Computed values

LaPtCu2 [R3m] by HSE06 -> lowest zone-centre optic mode frequency (negative when imaginary) 74.37 1/cm
Zr2Pt2GaSb [I-42d, No. 122], external pressure of 2 GPa by HSE06 -> lowest zone-centre optic mode frequency (negative when imaginary) 104.5 1/cm
B7N4P3 [I-4m2, No. 119], external pressure of 3 GPa by r2SCAN -> lowest zone-centre optic mode frequency (negative when imaginary) 195.0 1/cm, lattice thermal conductivity (κxx + κyy + κzz)/3 at 300 K 114.3 W m-1 K-1, phonon thermal conductivity κph in the plane normal to c at 300 K 138.6 W m-1 K-1, orientation-averaged phonon thermal conductivity at 300 K for isotopically pure material 124.7 W m-1 K-1
Ti2SiMoC4 [P3m1] by PET-OMat-S (machine-learned potential) -> lowest zone-centre optic mode frequency (negative when imaginary) 81.76 1/cm
Sr2Fe2OS2F2 [I4/mmm, No. 139] by MACE-MPA-0 (machine-learned potential) -> lowest zone-centre optic mode frequency (negative when imaginary) 41.53 1/cm
PtRuCu2Al6 [P3m1, No. 156] by MACE-MPA-0 (machine-learned potential) -> lowest zone-centre optic mode frequency (negative when imaginary) 70.79 1/cm
VRh [P2/m, No. 10] by PET-OMat-S (machine-learned potential) -> lowest zone-centre optic mode frequency (negative when imaginary) 112.1 1/cm
MgY2Au [P4/mmm, No. 123] by HSE06 -> lowest zone-centre optic mode frequency (negative when imaginary) 72.88 1/cm
CdBeZn2S4 [P3m1, No. 156] by HSE06 -> lowest zone-centre optic mode frequency (negative when imaginary) 45.54 1/cm
NaLiCdO2 [P3m1, No. 156], under biaxial strain of +3% in the (11-20) plane by r2SCAN+D4 -> lowest zone-centre optic mode frequency (negative when imaginary) 115.2 1/cm, mean high-frequency relative permittivity 3.900, directionally averaged long-wavelength refractive index 1.975
ordered InP0.2As0.8 [Imm2, No. 44] by PBEsol -> lowest zone-centre optic mode frequency (negative when imaginary) 42.78 1/cm, lattice thermal conductivity (κxx + κyy + κzz)/3 at 300 K 20.59 W m-1 K-1, orientation-averaged phonon thermal conductivity at 300 K for isotopically pure material 20.62 W m-1 K-1 [experimental value: InP0.2As0.8 (alloy, F-43m): thermal conductivity = 0.15 W/(cm K) (polycrystal, 300 K, melt-grown)]
gallium nitride [R3m, No. 160], constrained to the AlN lattice by r2SCAN -> lowest zone-centre optic mode frequency (negative when imaginary) 87.85 1/cm, mean high-frequency relative permittivity 5.136, directionally averaged long-wavelength refractive index 2.266, birefringence (ne − no) 0.009 [experimental value: unstrained GaN (P63mc): electronic permittivity = 5.47; unstrained GaN (wurtzite, P63mc): refractive index = 2.5]
Sr2ZrO3F2 [P4/nmm], on the lattice of Sr2TiO3F2 by PBEsol -> lowest zone-centre optic mode frequency (negative when imaginary) 49.57 1/cm, mean high-frequency relative permittivity 3.467, directionally averaged long-wavelength refractive index 1.862, birefringence (ne − no) -0.072
Cd2SnS2Te [P3m1], on the lattice of Pb2SnS2Te by r2SCAN -> lowest zone-centre optic mode frequency (negative when imaginary) 14.91 1/cm
Ti3S2Se4 [P3m1, No. 156], under biaxial strain of +0.5% in the (0001) plane by rVV10 -> lowest zone-centre optic mode frequency (negative when imaginary) 24.99 1/cm
Y4O4I3Br [Cm, No. 8] by rVV10 -> lowest zone-centre optic mode frequency (negative when imaginary) 16.12 1/cm
MgCdZn2O4 [I-42m, No. 121] by SevenNet-l3i5 (machine-learned potential) -> lowest zone-centre optic mode frequency (negative when imaginary) 109.8 1/cm
IrCd2 [Fm-3m], on the lattice of IrIn2 by r2SCAN -> lowest zone-centre optic mode frequency (negative when imaginary) 130.8 1/cm
Cu3VS3Te [R3m, No. 160] by HSE06 -> lowest zone-centre optic mode frequency (negative when imaginary) 76.92 1/cm
TiV2C2 [R-3m, No. 166] by SevenNet-l3i5 (machine-learned potential) -> lowest zone-centre optic mode frequency (negative when imaginary) 154.1 1/cm
Ti2Rh [I4/mmm, No. 139], under biaxial strain of -3.6% in the (001) plane by PET-OMAD-S (machine-learned potential) -> lowest zone-centre optic mode frequency (negative when imaginary) 186.4 1/cm
KNaIn2Br4 [P2/m] by r2SCAN -> lowest zone-centre optic mode frequency (negative when imaginary) 16.46 1/cm, mean high-frequency relative permittivity 3.687, directionally averaged long-wavelength refractive index 1.920
In4O5Te [C2/m, No. 12] by r2SCAN -> lowest zone-centre optic mode frequency (negative when imaginary) -84.33 1/cm
NaMgAuF6 [P312, No. 149] by r2SCAN (remark: doubtful: two programs disagree under PBEsol) -> lowest zone-centre optic mode frequency (negative when imaginary) -272.2 1/cm
LaYFe2Ge2Si4 [Amm2], on the lattice of LaYRu2Ge2Si4 by r2SCAN -> lowest zone-centre optic mode frequency (negative when imaginary) 78.49 1/cm
AgZn2I5 [P1] by PBEsol -> lowest zone-centre optic mode frequency (negative when imaginary) 21.20 1/cm, mean high-frequency relative permittivity 4.760, directionally averaged long-wavelength refractive index 2.182
Cs2KRhCl6 [Fm-3m, No. 225] by PBEsol -> lowest zone-centre optic mode frequency (negative when imaginary) 21.23 1/cm, mean high-frequency relative permittivity 3.210, directionally averaged long-wavelength refractive index 1.792, birefringence (ne − no) 0.000
PbCd3S4 [Cm, No. 8] by HSE06 -> lowest zone-centre optic mode frequency (negative when imaginary) 30.84 1/cm
tin disulfide [I4/mmm, No. 139] by rVV10 -> lowest zone-centre optic mode frequency (negative when imaginary) -36.09 1/cm
Y3LiNiCuAl3 [P-6, No. 174] by PET-OMat-S (machine-learned potential) -> lowest zone-centre optic mode frequency (negative when imaginary) 103.8 1/cm
Co2Pt2CuAl [P4mm, No. 99] by EAM (force field) (remark: doubtful: it relaxed to a cell whose proportions differ from the given one's by over 8%) -> lowest zone-centre optic mode frequency (negative when imaginary) 61.49 1/cm
Ag2Ga2GeO6 [C2/m, No. 12] by HSE06 -> lowest zone-centre optic mode frequency (negative when imaginary) 65.16 1/cm